trigonal CsPbTmBr6 in P312, No. 149 / r2SCAN+rVV10 / mh* (ab plane): 5.5 m₀ / mh* (∥ c): 13 m₀
monoclinic Ca15SnGe16O48 (11-1) surface in Cm, No. 8 / r2SCAN (remark: perhaps lowered by a distortion) / surface energy per unit area: 1.3 J m-2
rhombohedral LaMg3Bi3 in R-3, No. 148, native La interstitial (La_i), Δμ at the growth limit of lowest defect ΔHf / r2SCAN+rVV10 with HSE06 band edges / formation energy E_f of the defect with charge +3 for a Fermi level at the top of the valence band: -1.42 eV / formation energy E_f of the defect with charge +2 for a Fermi level at the top of the valence band: -0.74 eV / formation energy E_f of the defect with charge +1 for a Fermi level at the top of the valence band: 0.07 eV / formation energy E_f of the defect with charge 0 for a Fermi level at the top of the valence band: 1.00 eV
tetragonal La4IrAg3 in P4/mmm, No. 123 / r2SCAN / plasma frequency: 3.91 eV / vF,rms: 4.32 ×10⁵ m/s / λ × ρ0: 15.0 ×10⁻¹⁶ Ω m² / lowest plasma frequency ωp: 3.56 eV / largest principal value of ωp: 4.07 eV / resistivity × MFP along the best axis: 13.8 ×10⁻¹⁶ Ω m²
tetragonal Y2Ga2Sn in P4/mbm, No. 127 / r2SCAN / Y-4d N(EF) per eV per Y atom: 0.52 / Ga-4s N(EF) per eV per Ga atom: 0.016 / Ga-4p N(EF) per eV per Ga atom: 0.14 / Sn-5s N(EF) per eV per Sn atom: 0.051 / Sn-5p N(EF) per eV per Sn atom: 0.13
monoclinic GaZr3N5 in P2_1/c, No. 14 / r2SCAN / enthalpy of formation: -1.4 eV per atom
tetragonal La2ScPd3Ga4 in P-4m2, No. 115 / r2SCAN / elastic stiffness constant C11: 113 GPa / elastic stiffness constant C12: 82.3 GPa / elastic stiffness constant C13: 84.5 GPa / elastic stiffness constant C33: 119 GPa / elastic stiffness constant C44: 39.8 GPa / elastic stiffness constant C66: 20.2 GPa
Ca4Ag2InGa in R-3m, (11-20) surface, 7.8 Å film / PBEsol / surface energy per unit area: 0.7 J m-2
cubic TaCoSi in F-43m, No. 216 / DD-RSH-CAM / calculated band gap: 1.4 eV
1L-SnO in contact with molybdenum(110) / r2SCAN+rVV10 / Wad (unrelaxed): 1.76 J m-2 / interlayer spacing at the contact: 2.57 angstrom / WF of the contact: 4.68 eV / vacuum level shift on adding the 2D layer: -0.688 eV
monoclinic TlOsOCl4 in C2/m, No. 12 / r2SCAN+rVV10 / average Bader volume of Tl: 26.4 Å³ / average Bader volume of Os: 12.2 Å³ / average Bader volume of O: 12.1 Å³ / average Bader volume of Cl: 25.8 Å³
tetragonal Zr2CdAl in P4/mmm, No. 123 / SOGGA / θD from elastic constants: 321.9 K